{"compound": "trigonal Sc3PdCu2", "space_group": "P-3m1", "method": "r²SCAN", "bulk modulus K [GPa]": 104}
{"compound": "Ca2RuPt3Ge4", "space_group": "P-4m2", "method": "r²SCAN", "bandgap calculated with spin–orbit coupling (SOC) [eV]": 0.00}
{"compound": "orthorhombic Zr2Ti2Au", "space_group": "Cmmm", "method": "r²SCAN", "mass per unit volume [g/cm³]": 8.076, "nearest-neighbor distance averaged over all atoms [Å]": 2.961, "a-axis lattice constant [Å]": 4.373, "lattice parameter b [Å]": 20.69, "c [Å]": 4.319, "mean distance between the gold site and the 12 closest atoms [Å]": 2.978}
{"compound": "tetragonal La2MgAg", "space_group": "P4/mmm", "method": "r²SCAN", "elastic constant C11 [GPa]": 64.1, "elastic constant C12 [GPa]": 38.0, "elastic constant C13 [GPa]": 33.3, "elastic constant C33 [GPa]": 53.7, "elastic constant C44 [GPa]": 25.7, "elastic constant C66 [GPa]": 34.4}
{"compound": "Cu3Fe4V6O24", "space_group": "P1", "method": "r2SCAN+U", "magnetic moment [μB/atom]": 0.0}
{"compound": "cubic Ba2TiSnO6", "space_group": "Fm-3m", "system": "electrons", "method": "r2SCAN + spin-orbit coupling", "Seebeck coefficient at 900 K and a carrier concentration of 1e+18 cm⁻³ [μV K⁻¹]": -899, "Seebeck coefficient at 900 K and a carrier concentration of 1e+19 cm⁻³ [μV K⁻¹]": -701, "Seebeck coefficient at 900 K and a carrier concentration of 1e+20 cm⁻³ [μV K⁻¹]": -503, "Seebeck coefficient at 900 K and a carrier concentration of 1e+21 cm⁻³ [μV K⁻¹]": -305}
{"compound": "tetragonal ZrSiTe", "space_group": "P4/nmm", "system": "holes", "method": "r2SCAN + spin-orbit coupling", "remark": "The undoped crystal's own electrons and holes change the coefficient by 10 μV/K or more up to 10²¹ per cm³ at 300 K, up to 10²¹ at 600 K and up to 10²¹ at 900 K, and the second set's often at heavier doping and lower temperature too. Those values, of which some even have their sign reversed, hang on the overlap, and on giving electrons and holes the same relaxation time. r2SCAN can close a real gap. HSE06 gives these bands no gap", "Seebeck coefficient at 300 K and a carrier concentration of 1e+20 cm⁻³ [μV K⁻¹]": -5, "Seebeck coefficient at 300 K and a carrier concentration of 1e+21 cm⁻³ [μV K⁻¹]": -11}
{"compound": "orthorhombic Na2MgCl4", "space_group": "Pbam", "method": "HSE", "calculated energy gap [eV]": 6.4}
{"compound": "monoclinic Ca2PdSn2", "space_group": "C2/m", "method": "r²SCAN", "elastic constant C46 [GPa]": 2.6}
{"compound": "a-SnO2–In2O3–ZnO (51.5 mol% SnO2, 22.7 mol% In2O3, 25.8 mol% ZnO)", "method": "r2SCAN+rVV10", "remark": "a learned potential made the glass; this method failed its lab check; its conductivities tend to be low", "Allen-Feldman thermal conductivity at 100 K [W m⁻¹ K⁻¹]": 0.449, "Allen-Feldman thermal conductivity at 150 K [W m⁻¹ K⁻¹]": 0.586, "Allen-Feldman thermal conductivity at 200 K [W m⁻¹ K⁻¹]": 0.681, "Allen-Feldman thermal conductivity at 250 K [W m⁻¹ K⁻¹]": 0.746, "Allen-Feldman thermal conductivity at 400 K [W m⁻¹ K⁻¹]": 0.846, "Allen-Feldman thermal conductivity at 500 K [W m⁻¹ K⁻¹]": 0.876}
{"compound": "tetragonal BeZn2CdSe4", "space_group": "P-42m", "method": "GGA-PBEsol", "min. optical phonon freq. at Γ (imag. as negative) [cm⁻¹]": 55.31, "mean electronic dielectric constant ε∞": 7.153, "polarization-averaged long-wavelength refractive index": 2.675}
{"compound": "orthorhombic C7H11LaN10O6", "space_group": "I212121", "method": "r2SCAN+rVV10", "CBM effective mass [m_0]": 15.00}